We ran r²SCAN on CrB-type VB (Cmcm, No. 63) (calculated at 300 K) (remark: metallic, and in good metals electrons carry most of the heat; the lattice part leaves out scattering by electrons, so may be too high) and found that its electronic thermal conductivity by Wiedemann Franz at 300 K is 73 W/(m K), its lattice thermal conductivity (a) is 160 W/(m K), its lattice thermal conductivity (b) is 140 W/(m K) and its lattice thermal conductivity (c) is 180 W/(m K).